Within HSE06+D3, C18H4Cl4N4S4 (P-1) (at 1.5 GPa) is found to have a distance from Cl to its farthest first-shell neighbor of 1.704 Å and a volumetric strain of -9.579 %. Within r2SCAN+rVV10 with HSE06 band edges, P63mc ZnO(10-10) on P63/mmc MoTe2(0001) is found to have a ΔE<sub>v</sub> (ZnO relative to MoTe<sub>2</sub>) of -1.60 eV and a ΔE<sub>c</sub> (ZnO relative to MoTe<sub>2</sub>) of -0.282 eV. Within r2SCAN, tetragonal NdRh2Ge2 (I4/mmm) is found to have an incompressibility of 135 GPa. Within r2SCAN, Ag<sub>4</sub>GeP<sub>10</sub> (R3m) (at 600 kelvin) (remark: metallic, and in good metals electrons carry most of the heat; the lattice part leaves out scattering by electrons, so may be too high) is found to have an a-axis κ<sub>ph</sub> within one 100 nm crystallite of 0.78 W/m·K, a lattice thermal conductivity along the b axis within a single 100 nm grain of 0.78 W/m·K and a lattice thermal conductivity along the c axis within a single 100 nm grain of 0.71 W/m·K. Al<sub>2</sub>In<sub>3</sub>Sc<sub>3</sub>N<sub>8</sub> (P2/m) (uniaxial [010] strain of -3%) was studied in HSE06, where its calculated energy band gap equals 3.06 eV. Within r2SCAN, ZrCaP<sub>2</sub> (R-3m) is found to have an EFG tensor eigenvalue V<sub>zz</sub> for Ca of -0.20 ×10²¹ V/m², an asymmetry parameter η of the Ca EFG tensor of 0.00, a Ca quadrupolar coupling magnitude of 0.193 MHz, a max. NQR freq. (Ca) of 0.041 MHz, an EFG tensor eigenvalue V<sub>zz</sub> for Zr of -1.84 ×10²¹ V/m² and an asymmetry parameter η of the Zr EFG tensor of 0.00. Within rev-vdW-DF2, CdPb<sub>3</sub>S<sub>4</sub> (Amm2) is found to have a hole effective mass m<sub>h</sub>* harmonically averaged over directions of 0.239 m₀. Within r2SCAN+rVV10, Cr<sub>2</sub>MgS<sub>4</sub> (P-3m1) is found to have a total magnetic moment per atom of 0.86 Bohr magnetons per atom.